V3TiTe8 in #166 by r²SCAN+rVV10 -> density ρ 6.27 g/cm3
HfSrLi2F8 in #82, no spin by r²SCAN+U -> density ρ 4.94 g/cm3
amorphous 89.5SiO2-10.5Y2O3 (mol%) by a learned potential -> density ρ 2.716 g/cm3, number density (ρN) 67.780 atoms/nm³, average cation coordination number 4.393
rock-salt barium oxide in #225 by r2SCAN -> density ρ 5.98 g/cm3, E_coh 5.20 eV per atom; vs measured: density 5.992 g/cm³ (rock salt, 298 K, X-ray density), cohesive energy 235 kcal/mol (rock salt)
In3Ca in #194 by r2SCAN -> density ρ 6.16 g/cm3
RhCo5 in #38 by r2SCAN -> density ρ 9.70 g/cm3
Al2MgCaSi2N6 in #7 by r2SCAN -> density ρ 3.21 g/cm3, decomposition energy (negative if stable) 27 meV per atom, E_coh 5.55 eV per atom
zinc-blende indium nitride by r²SCAN+rVV10 -> density ρ 6.91 g/cm3, E_coh 3.86 eV per atom, total density of states (TDOS) at EF 0.002 per eV per atom; vs measured: density 6.97 g/cm³ (cubic, X-ray); InN (P63mc): cohesive energy 3.86 eV per atom (heats of formation)